Computed values

| compound | symmetry | case | functional | result |
|---|---|---|---|---|
| triclinic tetrasodium orthosilicate (Na$_{4}$SiO$_{4}$) | P$\bar{1}$ | at 300 K | r²SCAN | 50% quantile of the κ$_{L}$-weighted phonon frequency distribution 71 cm-1; 90% quantile of the κ$_{L}$-weighted phonon frequency distribution 207 cm-1 |
| hexagonal strontium nitride bromide (Sr$_{2}$NBr) | P6$_{3}$/mmc | - | r²SCAN | r2SCAN band gap without spin-orbit coupling 2.37 eV |